Simulation summary

## GaSb/In₀.₆₂₅Al₀.₁₂₅Ga₀.₂₅As, (001) orientation, at the in-plane lattice constant of GaSb
HSE06 + spin-orbit coupling results
CBO (In₀.₆₂₅Al₀.₁₂₅Ga₀.₂₅As relative to GaSb): -0.715 eV
VBO (GaSb relative to In₀.₆₂₅Al₀.₁₂₅Ga₀.₂₅As): 0.492 eV
calculated bandgap of GaSb: 0.589 eV
calculated bandgap of In₀.₆₂₅Al₀.₁₂₅Ga₀.₂₅As: 0.366 eV

## GaAs/InGaP (In fraction 0.375), (001) orientation, at the in-plane lattice constant of GaAs
HSE06 + spin-orbit coupling results
CBO (In₀.₃₇₅Ga₀.₆₂₅P relative to GaAs): 0.225 eV
VBO (GaAs relative to In₀.₃₇₅Ga₀.₆₂₅P): 0.422 eV
calculated bandgap of GaAs: 1.304 eV
calculated bandgap of In₀.₃₇₅Ga₀.₆₂₅P: 1.951 eV

## PbHfO3/BaZrO3 on LaInO3(001)
a dielectric-dependent hybrid + spin-orbit coupling results
remark: this method failed a lab check: barrier for electrons
CBO (BaZrO₃ relative to PbHfO₃): 0.919 eV

## CdSTe (Te fraction 0.4375)/ZnTe, (001) orientation, at the in-plane lattice constant of ZnTe
HSE06 + spin-orbit coupling results
CBO (ZnTe relative to CdS₀.₅₆₂₅Te₀.₄₃₇₅): 1.128 eV
VBO (CdS₀.₅₆₂₅Te₀.₄₃₇₅ relative to ZnTe): -0.433 eV
calculated bandgap of CdS₀.₅₆₂₅Te₀.₄₃₇₅: 1.293 eV
calculated bandgap of ZnTe: 1.989 eV